Simulation summary

Formula & Space group & Case & Theory & Result \\
\hline
In6P3AsSb2 & P3m1 & - & DFT-r2SCAN & frequency of the lowest Γ-point optical mode (negative values denote imaginary frequencies) 26.26 1/cm \\
Ti2CuLa5O7S5 (100) surface & Pnma & top layer S, then O & DFT-r2SCAN & shift of the outer S atoms toward the vacuum, relative to the slab midplane -0.16 Å \\